Calculated properties

Crystal; Symmetry; Case; Functional; Remark; Result
TeO₂; C2/c; holes; HSE06 + spin-orbit coupling; -; "highest power factor normalised by the relaxation time at room temperature 5.6 ×10¹⁰ W/(m K² s); highest power factor normalised by the relaxation time at 600 K 16 ×10¹⁰ W/(m K² s); highest power factor normalised by the relaxation time at 900 K 29 ×10¹⁰ W/(m K² s)"
Sr2SnSeS3; Ama2; electrons; r2SCAN + spin-orbit coupling; -; maximum power factor per unit relaxation time (PF/τ) for Seebeck magnitudes ≥ 100 μV/K at room temperature 2.5 ×10¹⁰ W/(m K² s)
ordered Bi₂Te₂.₅S₀.₅; Cm; electron transport; r2SCAN + spin-orbit coupling; The undoped crystal's own electrons and holes change the coefficient by 10 μV/K or more up to 10¹⁹ per cm³ at 300 K, up to 10¹⁹ at 600 K and up to 10²⁰ at 900 K, and the second set's often at heavier doping and lower temperature too. Those values hang on the gap, and on giving electrons and holes the same relaxation time. r2SCAN usually makes a gap too narrow. HSE06 gives these bands a gap of 0.04 eV; "highest power factor normalised by the relaxation time at room temperature 3.7 ×10¹⁰ W/(m K² s); highest power factor normalised by the relaxation time at 600 K 7.3 ×10¹⁰ W/(m K² s); highest power factor normalised by the relaxation time at 900 K 14 ×10¹⁰ W/(m K² s)"
Pt₄Zr₃Sb₄; I4̄2m; holes; HSE06 + spin-orbit coupling; -; "highest power factor normalised by the relaxation time at room temperature 14 ×10¹⁰ W/(m K² s); highest power factor normalised by the relaxation time at 600 K 34 ×10¹⁰ W/(m K² s); highest power factor normalised by the relaxation time at 900 K 48 ×10¹⁰ W/(m K² s)"
MgS; R3m; electron transport; HSE06 + spin-orbit coupling; -; highest power factor normalised by the relaxation time at room temperature 2.1 ×10¹⁰ W/(m K² s)
Ga8As7P; F-43m; electrons; HSE06 + spin-orbit coupling; -; "maximum power factor per unit relaxation time (PF/τ) for Seebeck magnitudes ≥ 100 μV/K at room temperature 1.1 ×10¹⁰ W/(m K² s); maximum power factor per unit relaxation time (PF/τ) for Seebeck magnitudes ≥ 100 μV/K at 600 K 38 ×10¹⁰ W/(m K² s)"
GeSb₄S₇; P2₁/m; electron transport; HSE06 + spin-orbit coupling; -; "highest power factor normalised by the relaxation time at room temperature 5.6 ×10¹⁰ W/(m K² s); highest power factor normalised by the relaxation time at 600 K 11 ×10¹⁰ W/(m K² s); highest power factor normalised by the relaxation time at 900 K 16 ×10¹⁰ W/(m K² s)"
BaSi₂O₂N₂; Pbcn; holes; r2SCAN + spin-orbit coupling; -; "highest power factor normalised by the relaxation time at room temperature 5.1 ×10¹⁰ W/(m K² s); highest power factor normalised by the relaxation time at 600 K 14 ×10¹⁰ W/(m K² s); highest power factor normalised by the relaxation time at 900 K 21 ×10¹⁰ W/(m K² s)"
Zn3Al2Se6; R3; electrons; HSE06 + spin-orbit coupling; -; maximum power factor per unit relaxation time (PF/τ) for Seebeck magnitudes ≥ 100 μV/K at 900 K 9.0 ×10¹⁰ W/(m K² s)
BiNb3O9; P21/m; holes; HSE06 + spin-orbit coupling; -; "highest power factor normalised by the relaxation time at room temperature 12 ×10¹⁰ W/(m K² s); highest power factor normalised by the relaxation time at 600 K 20 ×10¹⁰ W/(m K² s); highest power factor normalised by the relaxation time at 900 K 24 ×10¹⁰ W/(m K² s)"
InMg₂PN₄; Pmn2₁; electron transport; HSE06 + spin-orbit coupling; -; "highest power factor normalised by the relaxation time at room temperature 2.3 ×10¹⁰ W/(m K² s); highest power factor normalised by the relaxation time at 600 K 6.4 ×10¹⁰ W/(m K² s); highest power factor normalised by the relaxation time at 900 K 12 ×10¹⁰ W/(m K² s)"
Sn₃O₄; P4₂/mbc; electron transport; r2SCAN + spin-orbit coupling; -; "highest power factor normalised by the relaxation time at room temperature 6.2 ×10¹⁰ W/(m K² s); highest power factor normalised by the relaxation time at 600 K 14 ×10¹⁰ W/(m K² s); highest power factor normalised by the relaxation time at 900 K 22 ×10¹⁰ W/(m K² s)"